{"formula": "Hf-Ir-Pd compound Hf4Ir3Pd", "sg": "Pm", "xc": "r²SCAN", "K_0 [GPa]": 180}
{"formula": "Sc-Ni-Ga compound Sc3Ni2Ga", "sg": "P4/mmm", "xc": "r²SCAN", "K_0 [GPa]": 104}